Sc₂MgS (R-3m) / r2SCAN / energy above the hull (EAH): 37 meV/atom / cohesive energy: 4.22 eV atom⁻¹ / electronic density of states at the Fermi level N(E_F): 0.70 per eV per atom / Sommerfeld parameter γ from the bare DOS at E_F: 6.60 mJ/(mol K²) / volumetric mass density: 2.82 g/cm^3
BaIrNiAu (R3m) / PBEsol+DMFT / Sommerfeld coefficient γ: 8.760 mJ/(mol K²)
HfNi₂Sn₂ (P4/nmm) / r2SCAN / energy above the hull (EAH): 355 meV/atom / cohesive energy: 4.57 eV atom⁻¹ / electronic density of states at the Fermi level N(E_F): 0.35 per eV per atom / Sommerfeld parameter γ from the bare DOS at E_F: 4.15 mJ/(mol K²) / volumetric mass density: 9.84 g/cm^3 / formation enthalpy with spin-orbit coupling: -0.134 eV atom⁻¹
ZrPtCuIn (F-43m) / r2SCAN / energy above the hull (EAH): 35 meV/atom / cohesive energy: 5.08 eV atom⁻¹ / electronic density of states at the Fermi level N(E_F): 0.34 per eV per atom / Sommerfeld parameter γ from the bare DOS at E_F: 3.24 mJ/(mol K²) / volumetric mass density: 11.19 g/cm^3 / formation enthalpy with spin-orbit coupling: -0.656 eV atom⁻¹
K₂Hf₃OF₁₂ (R-3m) / r2SCAN / phonon entropy at 50 K: 36 J/(mol K) / phonon entropy at 100 K: 121 J/(mol K) / phonon entropy at 200 K: 295 J/(mol K) / phonon entropy at 298 K: 434 J/(mol K) / phonon entropy at 600 K: 718 J/(mol K) / phonon entropy at 1000 K: 941 J/(mol K)
Ti₅Mn₄Al (P4/m), double counting: fixed, bands: pbesol, kelvin: 600 / PBEsol+DMFT at 600 K with a fixed double counting / magnetic-ion character at the poorer band edge in DMFT, set to 0 if gapless or if a wide band determines the gap: 0.00 % / electronic heat capacity coefficient by DMFT: 40 mJ/(mol K²)
Ti5TaRh4 (P4/mmm) / r2SCAN / energy above the hull (EAH): 40 meV/atom / cohesive energy: 5.97 eV atom⁻¹ / electronic density of states at the Fermi level N(E_F): 0.92 per eV per atom / Sommerfeld parameter γ from the bare DOS at E_F: 21.6 mJ/(mol K²) / volumetric mass density: 9.06 g/cm^3 / formation enthalpy with spin-orbit coupling: -0.656 eV atom⁻¹
RbIrO₃ (Cmcm) / r2SCAN / energy above the hull (EAH): 11 meV/atom / cohesive energy: 4.44 eV atom⁻¹ / electronic density of states at the Fermi level N(E_F): 0.29 per eV per atom / Sommerfeld parameter γ from the bare DOS at E_F: 3.45 mJ/(mol K²) / volumetric mass density: 7.79 g/cm^3 / formation enthalpy with spin-orbit coupling: -1.186 eV atom⁻¹
Fe (Fm-3m) / PBEsol+DMFT / Sommerfeld coefficient γ: 7.403 mJ/(mol K²); vs measured: Fe (Im-3m): Sommerfeld coefficient = 4.98 mJ/(mol K²) (low temperature, low-temperature heat capacity)
La₄CN (P2/m) / r²SCAN+rVV10 / energy above the hull (EAH): 3 meV/atom / cohesive energy: 5.55 eV atom⁻¹ / electronic density of states at the Fermi level N(E_F): 0.63 per eV per atom / Sommerfeld parameter γ from the bare DOS at E_F: 8.94 mJ/(mol K²) / volumetric mass density: 6.08 g/cm^3
CoPt₂Ni₂ (R3m) / PBEsol+DMFT / Sommerfeld coefficient γ: 77.80 mJ/(mol K²)
Y₆Sb₂As₃Te (C2/m) / r²SCAN+rVV10 / energy above the hull (EAH): 9 meV/atom / cohesive energy: 5.29 eV atom⁻¹ / electronic density of states at the Fermi level N(E_F): 0.18 per eV per atom / Sommerfeld parameter γ from the bare DOS at E_F: 5.2 mJ/(mol K²) / volumetric mass density: 5.83 g/cm^3 / formation enthalpy with spin-orbit coupling: -1.674 eV atom⁻¹
Zn₂TaN₃ (Cmc2₁) / r2SCAN / isochoric molar heat capacity at 50 K: 23.4 J/(mol K) / isochoric molar heat capacity at 100 K: 54.0 J/(mol K) / isochoric molar heat capacity at 200 K: 91.2 J/(mol K) / isochoric molar heat capacity at 298 K: 113.4 J/(mol K) / isochoric molar heat capacity at 600 K: 138.0 J/(mol K) / isochoric molar heat capacity at 1000 K: 145.2 J/(mol K)
Y6AgS5 (C2/m) / r2SCAN / energy above the hull (EAH): 19 meV/atom / cohesive energy: 5.45 eV atom⁻¹ / electronic density of states at the Fermi level N(E_F): 0.39 per eV per atom / Sommerfeld parameter γ from the bare DOS at E_F: 11.0 mJ/(mol K²) / volumetric mass density: 5.07 g/cm^3
HfTi₈ (I4/mmm) / r2SCAN / energy above the hull (EAH): 104 meV/atom / cohesive energy: 4.77 eV atom⁻¹ / electronic density of states at the Fermi level N(E_F): 1.55 per eV per atom / Sommerfeld parameter γ from the bare DOS at E_F: 32.76 mJ/(mol K²) / volumetric mass density: 5.78 g/cm^3 / formation enthalpy with spin-orbit coupling: 0.095 eV atom⁻¹
Ba₂(O₂)F₂ (C2/m) / r2SCAN / isochoric molar heat capacity at 50 K: 39.6 J/(mol K) / isochoric molar heat capacity at 100 K: 86.4 J/(mol K) / isochoric molar heat capacity at 200 K: 122.4 J/(mol K) / isochoric molar heat capacity at 298 K: 134.4 J/(mol K) / isochoric molar heat capacity at 600 K: 144.6 J/(mol K) / isochoric molar heat capacity at 1000 K: 147.6 J/(mol K)